Task: estimate the r²SCAN with HSE06's shift result for glassy Ge–Sb–Te (14 at.% Ge, 29 at.% Sb and 57 at.% Te) (remark: a learned potential made the glass).
Answer: RI at 1550 nm 4.825

Task: estimate the r²SCAN with HSE06's shift result for glassy Ge–Sb–Te (13 at.% Ge, 11 at.% Sb and 76 at.% Te) (remark: a learned potential made the glass).
Answer: RI at 1550 nm 4.721

Q: What does r²SCAN with HSE06's shift give for glassy Ge–Sb–Te (20 at.% Ge, 32 at.% Sb and 48 at.% Te) (remark: a learned potential made the glass)?
A: The RI at 1550 nm is 5.284.

Q: What does r²SCAN with HSE06's shift give for amorphous Ge35Sb21S31Te13 (remark: a learned potential made the glass)?
A: The RI at 1550 nm is 4.099.